Calculated properties

P12Ru19Zr5 (space group P-62m) | r2SCAN meta-GGA | energy above hull 0.0 meV/atom | cohesive energy 6.13 eV/atom | states at Fermi level 0.46 per eV per atom | unenhanced Sommerfeld coefficient 39.2 mJ/(mol K²) | density 8.90 g/cm³